First-principles data

Boltzmann equation in r2SCAN run on ZnGa2GeN4 in Pmc2_1, no. 26 finished: relative coherence contribution to the lattice thermal conductivity at 300 K (BTE, r2SCAN) = 0.79 %, κ_L,max/κ_L,min at 300 K (r2SCAN, BTE) = 1.02, κ_lat along the lowest-conductivity axis (T = 300 K, BTE, r²SCAN) = 72.49 W/m-K, mean phonon Γ/ω at 300 K (r2SCAN BTE) = 0.42 %, κ_l,avg (300 K, phonon BTE, r2SCAN) = 73.41 W/m-K, r2SCAN orientationally averaged lattice thermal conductivity κ_lat for 20 nm grains at 300 K = 7.6 W/m-K
r2SCAN+D3(BJ)-ATM run on dilithium oxide in P4_2/mnm, no. 136, -3.6% biaxial strain in the (110) plane finished: strain energy per atom = 17.78 meV/atom, mean in-plane stress (negative in compression) = -9.314 GPa
HSE run on Pb4SeS3 in Cmmm finished: calculated minimum direct band gap = 0.71 eV, calculated band-gap energy (incl. SOC) = 0.19 eV, calculated SOC-corrected minimum direct gap = 0.19 eV
r2SCAN+rVV10 run on Ba3Sb2O in Pbam, (110) surface, ending in Ba over O, from the bulk band edges finished: CBM depth below vacuum = 2.85 eV
r²SCAN run on intermetallic MnPd6In in P4/mmm, no. 123, (112) surface, MnPd6In termination above MnPd6In finished: isotropic surface stress f (tensile positive) = 1.8 N/m
r²SCAN run on YSc2AuN in P4/mmm finished: ratio of absorption cross-section to particle volume for a small sphere suspended in water at wavelengths of 400 to 700 nm = 18 μm²/μm³, ratio of absorption cross-section to particle volume for a small sphere suspended in water at wavelengths of 700 to 1350 nm = 7.4 μm²/μm³
r²SCAN run on bismuth thorium telluride BiThTe in P4/nmm, no. 129 finished: enthalpy of formation = -1.07 eV per atom
r2SCAN+U run on Bi2FeInO6 in R3, at 300 K finished: phonon frequency at which cumulative κ_lat reaches 50% of the total = 39 cm⁻¹, phonon frequency at which cumulative κ_lat reaches 90% of the total = 137 cm⁻¹
HSE06+D3(BJ) run on C8H7BrO2 in P-1, -2% biaxial strain in the (001) plane (remark: doubtful) finished: harmonic mean of the directional hole effective masses = 2.667 mₑ
r2SCAN+rVV10 run on Si40.6B2.1O2.9N54.4 glass (remark: a learned potential made the glass) finished: electronic dielectric constant ε_el = 4.04, ε_s = 8.21
HSE run on anti-K2NiF4-type Ca4Bi2O finished: calculated band gap = 1.42 eV
GGA-PBEsol run on titanium cobalt silicide TiCo6Si5 in Cmmm, no. 65, at 6 GPa finished: net magnetization = 0.00 μB per atom
r²SCAN run on BaLaSn3 in Cmcm finished: real part of the dielectric constant at a wavelength of 633 nm = 4.2, optical dielectric constant (imaginary part, 633 nm) = 15
r2SCAN+rVV10 run on Na2Tl2P2S6 in C2/m finished: bulk modulus B_0 = 26 GPa
r2SCAN+U run on manganese(II) selenite in Pnma, no. 62 finished: V_zz at the Mn nucleus = -2.68 ×10²¹ V/m², asymmetry parameter η of the Mn EFG tensor = 0.58, absolute value of the nuclear quadrupole coupling constant of manganese = 21.4 MHz, Mn NQR frequency ν_NQR (highest line) = 6.06 MHz, V_zz at the Se nucleus = -36.2 ×10²¹ V/m², asymmetry parameter η of the Se EFG tensor = 0.08
r2SCAN with spin–orbit coupling run on half-Heusler LiGaSi, hole transport (remark: The undoped crystal's own electrons and holes change the coefficient by 10 μV/K or more up to 10¹⁹ per cm³ at 600 K and up to 10²⁰ at 900 K, and the second set's often at heavier doping and lower temperature too. Those values hang on the gap, and on giving electrons and holes the same relaxation time. r2SCAN usually makes a gap too narrow. HSE06 gives these bands a gap of 0.54 eV) finished: peak thermoelectric power factor per relaxation time at 300 K = 16 ×10¹⁰ W/(m K² s), peak thermoelectric power factor per relaxation time at 600 K = 43 ×10¹⁰ W/(m K² s), peak thermoelectric power factor per relaxation time at 900 K = 72 ×10¹⁰ W/(m K² s)